AlBNAs [P-6m2]; r2SCAN+D3(BJ); volume of the unit cell 67.26 Å³; number of formula units Z 1
AlFe3SiGe [P4/nmm]; PET-OMat-S (machine-learned potential); unit cell volume (12 atoms) 136.2 Å³
Zn4BeS5 [I-4m2]; PET-OMAD-S (machine-learned potential); unit cell volume 362.9 Å³; number of formula units Z 2
CsSrPrBr6 [P-31c]; r2SCAN+rVV10; conventional cell volume 768.4 Å³; number of formula units Z 2
MoO2I2 [C2/c]; r2SCAN+rVV10; cell volume 493.7 Å³; number of formula units Z 4
Cu4Ag2Ni [R3m]; PET-OMat-S (machine-learned potential); cell volume V (hexagonal axes, Z = 3) 283.0 Å³
Bi-I; PET-OMat-S (machine-learned potential); unit-cell volume (hexagonal axes) 220.1 Å³; number of atoms in the cell 6
AgYTe2 [R-3m]; r2SCAN+rVV10; unit cell volume (hexagonal axes) 346.4 Å³; number of atoms in the cell 12; volume per atom 28.87 Å³
Rh3Ca3BaH12 [R-3m]; DFT-PBEsol; cell volume V (hexagonal axes, Z = 3) 603.1 Å³; volume per atom 10.58 Å³
W7Mo [P-4m2]; GFN1-xTB (tight binding); cell volume V 142.4 Å³; number of formula units Z 1
Ta2NiMo6 [C2/m]; DFT-HSE06; cell volume V 279.6 Å³; number of atoms in the cell 18; volume per atom 15.53 Å³
Cu3Au5 [P4/mmm]; optB88-vdW; unit cell volume (8 atoms) 126.9 Å³; volume per atom 15.86 Å³
Si3O6I [C2/m]; DFT-r2SCAN; conventional cell volume (Z = 8) 1578 Å³
CSi2 [Cm]; PET-MAD-S 1.6 (machine-learned potential); unit cell volume 309.2 Å³; number of atoms in the cell 24; volume per atom 12.88 Å³
CuSnSbO6 [P42nm]; DFT-r2SCAN; unit cell volume 200.9 Å³; number of atoms in the cell 18; volume per atom 11.16 Å³
AlCo4Si3Ge4 [I-42m]; DFT-PBEsol; unit cell volume (24 atoms) 328.0 Å³